HSE06 run on Na2BaMg(CO3)2F2 (P-3m1) finished: magnetic moment per formula unit = 0.00 μB
r2SCAN run on YSi2N3 (Amm2) finished: magnetic moment per formula unit = 0.00 μB
r²SCAN+rVV10 run on MgSnF4 (C2/c) finished: magnetic moment per formula unit = 0.00 μB
r2SCAN run on Y5AlS4 (I4/m) finished: magnetic moment per formula unit = 0.00 μB
r²SCAN+rVV10 run on CuHg2AlS4 (I-4) finished: magnetic moment per formula unit = 0.00 μB
r2SCAN run on Tl2Sn2TaO5 (P4mm) finished: magnetic moment per formula unit = 0.00 μB
r2SCAN run on Sc5AsSe5 (C2/m) finished: magnetic moment per formula unit = 0.00 μB
PBE run on FePtNi6 (Cmcm) (remark: another spin order may be lower) finished: magnetic moment per formula unit = 7.09 μB
r2SCAN run on BaNiP (Cmce) finished: magnetic moment per formula unit = 0.00 μB
r²SCAN+rVV10 run on β-zirconium nitride chloride finished: magnetic moment per formula unit = 0.00 μB
LDA run on Fe2Ir2O7 (Fd-3m) (remark: not the ground state) finished: magnetic moment per formula unit = 7.31 μB
PBE run on CaNH (calcium imide) (P2_1/m) finished: magnetic moment per formula unit = 0.00 μB
HSE06 run on VAu3 (P6_3/mmc) (remark: not the ground state) finished: magnetic moment per formula unit = 3.39 μB
r2SCAN run on Ca3Cu4Cd4 (I-43m) finished: magnetic moment per formula unit = 0.00 μB
HSE06 run on Zn5NiV4O16 (C2/m) (remark: another spin order may be lower) finished: magnetic moment per formula unit = 2.00 μB
r2SCAN run on Mg8Tl (C2/m) finished: magnetic moment per formula unit = 0.00 μB